CuTeI (space group P2_1/c, monoclinic) / r²SCAN+rVV10 / unit cell volume (12 atoms): 360.1 Å³
Ga3Al3Sb3BiAs2 (space group Cm, monoclinic) / PET-MAD-S 1.6 (machine-learned potential) / unit cell volume: 655.4 Å³ / number of formula units Z: 2
Bi2ZnSr (space group I4/mmm, tetragonal) / r²SCAN+rVV10 / unit cell volume (16 atoms): 469.3 Å³
Ti6PdSn2 (space group P-62m) / r2SCAN meta-GGA / unit cell volume (9 atoms): 162.3 Å³